[GGA-PBEsol] Hf2Mo2CN (No. 65): unit cell volume (12 atoms) = 164.9 Å³
[MACE-MPA-0+D3(BJ) (machine-learned potential)] AcScTeO6 (No. 149): unit-cell volume = 132.3 Å³, number of formula units Z = 1, volume per atom = 14.70 Å³
[r2SCAN+rVV10] Hf2Nb5Te2 (I4/mmm): unit cell volume = 382.1 Å³, number of formula units Z = 2
[SevenNet-l3i5 (machine-learned potential)] VMnO3 (No. 155): unit-cell volume (hexagonal axes, 30 atoms) = 330.0 Å³, volume per atom = 11.00 Å³
[r²SCAN] La2Ni4RhSb3 (No. 115): unit cell volume = 192.3 Å³, number of formula units Z = 1
[PET-OMat-S (machine-learned potential)] TiVO4 (I-4m2): cell volume V (12 atoms) = 139.3 Å³
[revTPSS] CaCu5-type lanthanum pentanickel: cell volume (Z = 1) = 82.08 Å³, volume per atom = 13.68 Å³
[revPBE] CeSi (Pnma): volume of the unit cell = 190.3 Å³, number of atoms in the cell = 8